{"formula": "Mo2 Pt1 W1", "sg": "P4/mmm", "xc": "PET-OMat-S (machine-learned potential)", "mean atomic volume [A^3/atom]": 15.7}